Simulation summary

## NaRuO₂ [C2/m]
DFT (r2SCAN) results
net spin moment: 0.25 μB per atom

## BaNbF₆ [R3̄m]
DFT (r2SCAN) results
V/N: 15.2 Å3/atom

## GaHfMoO₆ [P4₂nm]
r2SCAN+U results
m* of holes parallel to the (001) plane: 6.3 mₑ
mh* (∥ c): 5.5 mₑ

## CaMnPdGe₂ [I4̄m2]
DFT (r2SCAN) results
remark: metallic, and in good metals electrons carry most of the heat
ratio of bulk to shear moduli (K/G): 1.82
longitudinal sound velocity vL: 4.90 km/s
S-wave velocity VS: 2.76 km/s
average sound velocity: 3.07 km/s
Debye temperature TD: 345 K
κ_min: 0.83 W/mK